Computed values

According to r²SCAN, AlCe3 [Pm-3m, cubic] has an E_hull of 0.0 meV/atom, a cohesive energy E_c of 4.11 eV/atom, a density of states at the Fermi level of 1.62 per eV per atom, a γ_band of 15.24 mJ/(mol K²) and a mass per unit volume of 6.97 g/cm3. In experiments on AlCe3 (hexagonal, P63/mmc), the density is 6.342 g/cm³ (X-ray density). In experiments on AlCe3 (α, Ni3Sn type, P63/mmc), the Sommerfeld coefficient is 255.2 mJ/(mol K²) (high-temperature value, above magnetic order, specific heat).
At the r²SCAN level, Sr5AgGa2 [I4/mcm] shows an E_hull of 22 meV/atom, a cohesive energy E_c of 2.50 eV/atom, a density of states at the Fermi level of 0.67 per eV per atom, a γ_band of 12.56 mJ/(mol K²) and a mass per unit volume of 3.98 g/cm3.
According to r²SCAN, Cu15Si4-type Li15Ge4 has an E_hull of 0.0 meV/atom, a cohesive energy E_c of 2.42 eV/atom, a density of states at the Fermi level of 0.33 per eV per atom, a γ_band of 14.6 mJ/(mol K²) and a mass per unit volume of 2.15 g/cm3.
According to r²SCAN, AuRuBa6 [R-3, rhombohedral] has an E_hull of 84 meV/atom, a cohesive energy E_c of 2.88 eV/atom, a density of states at the Fermi level of 0.62 per eV per atom, a γ_band of 11.68 mJ/(mol K²), a mass per unit volume of 4.69 g/cm3 and a formation enthalpy with spin-orbit coupling of -0.129 eV/atom.